Crystal; Space group; Theory; Largest spin moment within a sphere [μB]
Fe2UI8; C2/m; r²SCAN+U+rVV10; 3.55